DFT results

Compound; Symmetry; System; Theory; Formation energy per atom [eV atom⁻¹]
CuGaGeP₃; No. 17; no spin; r2SCAN+rVV10; -0.21
strontium magnesium palladium arsenide (Sr₂MgPd₄As₃); No. 115; -; r²SCAN; -0.84